First-principles data

According to LDA (VWN), TbAu2In [Fm-3m] (remark: other calculations of this phase find no net moment) has a magnetic moment of 5.89 μB per formula unit.

According to r2SCAN+rVV10, B2 SrTe has a magnetic moment of 0.00 μB per formula unit.

At the DFT (r2SCAN) level, V2CS2 [No. 164] shows a magnetic moment of 0.00 μB per formula unit.

At the r2SCAN+rVV10 level, NaSbClF5 [P1] shows a magnetic moment of 0.00 μB per formula unit.

According to r2SCAN+rVV10, ScTe4 [No. 124] has a magnetic moment of 0.00 μB per formula unit.

According to r2SCAN+rVV10, C12H38CuN16O12 [No. 2] has a magnetic moment of 1.00 μB per formula unit.

At the DFT (r2SCAN) level, AgAl3As2Se2 [No. 42] shows a magnetic moment of 0.00 μB per formula unit.

At the DFT (r2SCAN) level, HfZn [No. 221] shows a magnetic moment of 0.00 μB per formula unit.

According to DFT (r2SCAN), Rb2Sc12Ge3S12 [No. 12] has a magnetic moment of 0.00 μB per formula unit.

According to r2SCAN+U, Li2Mn3F12 [No. 2] has a magnetic moment of 11.00 μB per formula unit.

At the r2SCAN+rVV10 level, HgBeO2 [No. 2] shows a magnetic moment of 0.00 μB per formula unit.

At the HSE06+D3 level, MoSbO5 [No. 2] (remark: the magnetic order is undecided) shows a magnetic moment of 0.33 μB per formula unit.